Calculated properties

Zn2Sc5Te (I4/mcm)
functional: DFT-r2SCAN
electron population outside the atomic regions per formula unit: 0.31

Cu3O5B (P21/c)
functional: DFT-r2SCAN
B/G: 1.58
longitudinal speed of sound: 4.91 km s⁻¹
shear sound velocity: 2.87 km s⁻¹
Debye velocity: 3.19 km s⁻¹
ΘD: 440 K
theoretical minimum κL: 1.3 W/(m K)